DFT results

tetragonal SrPbCl₄ (space group P4/mmm) by SevenNet-0 (machine-learned potential) -> K_0 33 GPa
tetragonal Fe₂PdB₂ (space group P4/mbm) by LDA -> K_0 273 GPa
tetragonal ReNi₂Pd₂Cu₃ (space group P4mm) by PET-OMat-S (machine-learned potential) -> K_0 180 GPa
orthorhombic Zr₃Fe₄Ge₄ (space group Immm) by r²SCAN -> K_0 140 GPa